Simulation summary

B16Co7Mg2Sc10 (space group P6/mmm) by r2SCAN meta-GGA → unit-cell volume 402.2 Å³, number of formula units Z 1
Cl2H7O5P3 (space group P1) by r²SCAN+D4 → unit-cell volume 237.7 Å³, number of formula units Z 1, volume per atom 13.98 Å³
Sc5Si3 (space group P6_3/mcm) by PET-OMat (a learned potential that was trained on PBE), at its own relaxed structure and not DFT's → unit-cell volume 314.4 Å³, number of atoms in the cell 16
indium (In) (space group I4_1/amd) by r²SCAN+rVV10 → unit-cell volume 107.3 Å³, number of atoms in the cell 4
potassium chloride (KCl) by r²SCAN+rVV10 → unit-cell volume 242.3 Å³, number of atoms in the cell 8
Ag3In4 (space group I4/mmm) by PET-OMat-S (machine-learned potential) → unit-cell volume 307.9 Å³, number of formula units Z 2, volume per atom 21.99 Å³
In4NiRh2 (space group I4/mmm) by r²SCAN+rVV10 → unit-cell volume (14 atoms) 249.7 Å³
Z phase (CrNNb) by HSE06 hybrid DFT → unit-cell volume 65.25 Å³, number of atoms in the cell 6
Cr2Se2S (space group Pna21) by r²SCAN+rVV10 → unit-cell volume 365.8 Å³, number of formula units Z 4
HfPtS6Sn (space group P312) by BEEF-vdW → unit-cell volume (Z = 1) 217.6 Å³, volume per atom 24.18 Å³
Fe7Ni5 (space group C2/m) by r2SCAN meta-GGA → unit-cell volume 271.4 Å³, number of formula units Z 2, volume per atom 11.31 Å³
MoZr5 (space group C2/m) by HISS → unit-cell volume 267.0 Å³, number of formula units Z 2
Ba2InSe5Y (space group Cmc2_1) by vdW-DF3-opt2 → unit-cell volume (Z = 4) 1058 Å³
CuPt-ordered In0.5Ga0.5As by DFT (PBE) → unit-cell volume (hexagonal axes) 322.6 Å³, number of atoms in the cell 12
Mg2STe2Zn (space group P3m1) by DFT (PBE) → unit-cell volume (Z = 1) 175.3 Å³
BaLa (space group P-3m1) by DFT-LDA → unit-cell volume 165.8 Å³, number of formula units Z 2